Computed values

crystal, symmetry, case, theory, remark, result
Bi2InSbTe6, Cm, -, r2SCAN, -, direction-averaged hole mass m_h (harmonic mean) 0.364 m₀
BaPdH4, #63, -, HSE06, -, calculated band-gap energy 0.00 eV
AuSn(0001)/AlP(110) interface, -, -, r²SCAN+rVV10, -, closest atomic contact across the interface 2.41 Å; interface dipole potential -0.57 eV
LiTlSnS2, C2/m, -, r²SCAN+rVV10 shifted to the HSE06 gap, -, refractive index at 589 nm normal to the bc plane 3.32; b-axis refractive index at 589 nm 3.47; real part of the refractive index for E ∥ c at 589 nm 3.87
SrNiUSe3, #63, -, r2SCAN, -, distance to the convex hull 47 meV/atom; E_coh per atom 4.79 eV per atom; theoretical density 7.09 g/cm^3; DFT+SOC formation energy -1.536 eV per atom
SrAuGa2Al, #44, -, r2SCAN, -, bulk modulus B_0 72 GPa
NaLi3(NO3)4, R32, -, HSE06, -, calculated band-gap energy 4.92 eV
HgCdTeSe, #160, conduction electrons, r²SCAN + spin-orbit coupling, "The undoped crystal's own electrons and holes change the coefficient by 10 μV/K or more up to 10¹⁸ per cm³ at 300 K, up to 10¹⁹ at 600 K and up to 10¹⁹ at 900 K, and the second set's often at heavier doping and lower temperature too. Those values hang on the overlap, and on giving electrons and holes the same relaxation time. r2SCAN can close a real gap. HSE06 gives these bands a gap of 0.10 eV", "S (300 K, doping 1e+18 cm⁻³) -59 μV/K; S (300 K, doping 1e+19 cm⁻³) -55 μV/K"